First-principles data

the CoGa(111)/manganese telluride (0001) interface was studied in r²SCAN+rVV10, where its shortest distance across equals 2.55 Å and its interface dipole equals -1.04 eV.

Within r²SCAN+rVV10, the TiRu(100)/tetragonal zirconia(001) interface, fit 4 is found to have a shortest distance across of 1.90 Å and an interface dipole of -0.600 eV.

Ccce AuSn4(001) on P63/mmc BN(0001) was studied in r²SCAN+rVV10, where its shortest distance across equals 3.57 Å and its interface dipole equals 0.39 eV.

Within r²SCAN+rVV10, Fm-3m ZrB12(110) on Fm-3m HfO2(110) is found to have a shortest distance across of 1.43 Å and an interface dipole of 2.80 eV.

Within r²SCAN+rVV10, P-4m2 InGaP2(001) [zincblende (100)] on F-43m CuBr(100), fit 2 is found to have a shortest distance across of 2.16 Å.

the molybdenum phosphide (10-10)/cubic carbon(100) interface was studied in r²SCAN+rVV10, where its shortest distance across equals 1.79 Å and its interface dipole equals 0.03 eV.

the Ni2In3(0001)/cubic zinc sulfide (110) interface was studied in r²SCAN+rVV10, where its shortest distance across equals 2.45 Å and its interface dipole equals -0.689 eV.

Within r²SCAN+rVV10, the hexagonal niobium nitride (10-10)/calcium peroxide (001) interface is found to have a shortest distance across of 2.66 Å and an interface dipole of 0.29 eV.

the Pt2Ge(10-10)/beryllium sulfide (110) interface, fit 2 was studied in r²SCAN+rVV10, where its shortest distance across equals 2.29 Å and its interface dipole equals -0.193 eV.

Within r²SCAN+rVV10, the gold(100)/cobalt(II) fluoride (110) interface is found to have a shortest distance across of 2.47 Å and an interface dipole of -0.525 eV.

Within r²SCAN+rVV10, the Bi4Se3(0001)/strontium carbonate (100) interface is found to have a shortest distance across of 3.08 Å and an interface dipole of 0.23 eV.

the terbium arsenide (100)/aluminum arsenide (110) interface was studied in r²SCAN+rVV10, where its shortest distance across equals 2.52 Å and its interface dipole equals -0.30 eV.

the tantalum dioxide (101)/antimony(0001) interface was studied in r²SCAN+rVV10, where its shortest distance across equals 2.83 Å.

Within r²SCAN+rVV10, the LiPb(01-12)/dysprosium oxide (110) interface is found to have a shortest distance across of 1.82 Å and an interface dipole of 1.56 eV.

Within r²SCAN+rVV10, Pm-3m RuAl(110) on P21/c Ba2TiO4(10-1) is found to have a shortest distance across of 1.81 Å and an interface dipole of 2.18 eV.

Within r²SCAN+rVV10, the titanium monosilicide (001)/scandium fluoride (110) interface is found to have a shortest distance across of 1.92 Å and an interface dipole of -1.78 eV.